DFT results

r2SCAN+rVV10 gives Al₂CuSbO₆ [P1̄, triclinic] a formation energy of -2.27 eV/atom.

DFT (r2SCAN) gives a (112̄)-oriented surface of Cr₂GaNaO₈ [C2/m, monoclinic] (top layer O, then O) a position of filled surface states above the valence band edge of 0.27 eV and a direction-averaged surface stress (tensile positive) of 0.4 N/m.

DFT (r2SCAN) predicts that CrSc₂TeO₈ [Cmmm, orthorhombic] has an avg. spin mag. moment per Cr (own + induced) of 2 μ_B.

DFT (r2SCAN) predicts that Cu₂BaSe₂ [Fddd, orthorhombic] has an average Bader volume of Ba of 27.6 Å3, an average Bader volume of Cu of 14.7 Å3 and an average Bader volume of Se of 28.3 Å3.

HSE06 + SOC gives electron carriers in Al₇ScN₈ [Cm, monoclinic] a thermoelectric power at 600 K and a carrier density of 1e+18 cm⁻³ of -434 μV/K, a thermoelectric power at 600 K and a carrier density of 1e+19 cm⁻³ of -242 μV/K and a thermoelectric power at 600 K and a carrier density of 1e+20 cm⁻³ of -94 μV/K.

PET-OMat-S (machine-learned potential) gives Ag₄TeS₇ [P1, triclinic] a formation energy of 0.00 eV/atom.

r2SCAN+rVV10 gives C₁₃H₁₅F₃N₂OS [P2₁, monoclinic] a b-axis electron effective mass of 16 m_e and a me* at 17° from the ab-plane normal of 32 m_e.

DFT (r2SCAN) predicts that MoErO₄ [I4₁/amd, tetragonal] (remark: doubtful: it includes the strain energy of another functional's geometry) has a formation energy of -2.86 eV/atom.

PET-OMat-S (machine-learned potential) predicts that Cu₄BaAs₂ [R3̄m, rhombohedral] ((0001) in-plane biaxial strain of -0.8%) has an elastic strain energy of 1.335 meV/atom and a direction-averaged in-plane stress σip (positive for tension) of -1.472 GPa.

DFT (PBEsol) predicts that LiO2Cl [C2/c] has an average distance from the Li site to its 6 nearest neighbors of 2.239 Å.

DFT (PBEsol) gives Zn₃Cd₂Te₅ [R3m, rhombohedral] an electron band mass of 0.07 m_e.

HSEsol gives InGa2AlO6 [R-3] (at 10 GPa) a calculated minimum direct energy gap of 4.848 eV.